* CdBeTe₂ in I4̄2d, temperature: 300: r2SCAN phonon thermal conductivity κ_ph in the direction where it is highest, from the Boltzmann equation with r2SCAN at 300 K 6.74 W/(m K), lattice contribution to the thermal conductivity at 300 K (directional average, single isotope per element, r2SCAN + BTE) 6.62 W/(m K), four-phonon scattering rate of heat-carrying phonons normalized to their total rate at 300 K (Boltzmann equation, r2SCAN functional) 11.9 %, MFP below which phonons contribute 50% of κ_lat at 300 K (r²SCAN, BTE) 153.2 nm, r2SCAN-BTE κ_l ∥ a at 300 K 6.74 W/(m K), BTE-calculated b-direction phonon thermal conductivity κ_ph at 300 K in r2SCAN 6.74 W/(m K)
* diamond cubic Si: r2SCAN phonon thermal conductivity κ_ph in the direction where it is highest, from the Boltzmann equation with r2SCAN at 300 K 159.79 W/(m K)
* Pt₂TiO₆ in Pbcn, temperature: 300, grain: 50: r2SCAN phonon thermal conductivity κ_ph in the direction where it is highest, from the Boltzmann equation with r2SCAN at 300 K 29.96 W/(m K), lattice contribution to the thermal conductivity at 300 K (directional average, single isotope per element, r2SCAN + BTE) 25.48 W/(m K), four-phonon scattering rate of heat-carrying phonons normalized to their total rate at 300 K (Boltzmann equation, r2SCAN functional) 2.4 %, MFP below which phonons contribute 50% of κ_lat at 300 K (r²SCAN, BTE) 141.8 nm, r2SCAN-BTE κ_l ∥ a at 300 K 26.68 W/(m K), BTE-calculated b-direction phonon thermal conductivity κ_ph at 300 K in r2SCAN 18.96 W/(m K)
* Ca₄GeO₆ in R3̄c: r2SCAN phonon thermal conductivity κ_ph in the direction where it is highest, from the Boltzmann equation with r2SCAN at 300 K 6.86 W/(m K)
* Y₂IrO₆ in P2₁/c, temperature: 300, grain: 50: r2SCAN (remark: without scattering by spins) phonon thermal conductivity κ_ph in the direction where it is highest, from the Boltzmann equation with r2SCAN at 300 K 4.83 W/(m K), lattice contribution to the thermal conductivity at 300 K (directional average, single isotope per element, r2SCAN + BTE) 3.73 W/(m K), r2SCAN-BTE κ_l ∥ a at 300 K 4.00 W/(m K), BTE-calculated b-direction phonon thermal conductivity κ_ph at 300 K in r2SCAN 4.83 W/(m K), c-axis κ_lat at 300 K from first-principles Boltzmann transport (r²SCAN) 2.59 W/(m K)
* Cd₂Ta₂O₇ in Fd3̄m: r2SCAN phonon thermal conductivity κ_ph in the direction where it is highest, from the Boltzmann equation with r2SCAN at 300 K 2.14 W/(m K)
* LiZr₂N₃ in Cmcm: r2SCAN phonon thermal conductivity κ_ph in the direction where it is highest, from the Boltzmann equation with r2SCAN at 300 K 21.26 W/(m K)
* CuInGeSe₄ in I4̄: r2SCAN+rVV10 phonon thermal conductivity κ_ph in the direction where it is highest, from the Boltzmann equation with r2SCAN at 300 K 6.16 W/(m K), increase in lattice thermal conductivity on isotopic purification at 300 K (dispersion-corrected r2SCAN) 1.46 %